First-principles data

Calculations on AlY4Zn (P4/mmm, #123) with DFT-PBEsol yield a volume of the unit cell (Z = 1) of 153.7 Å³ and a volume per atom of 25.62 Å³. Calculations on BGeO3 (C2, #5) with DFT-r2SCAN yield a conventional cell volume (20 atoms) of 310.2 Å³.